Formula  Space group  System  Theory  Film's refractive index n at 236 nm  Film's extinction coefficient k at 236 nm
NbTiPbBaO6  #216  gap: HSE06, wavelength: 236, period: 94, width: 28, height: 143  r2SCAN, with independent particles  2.82  1.80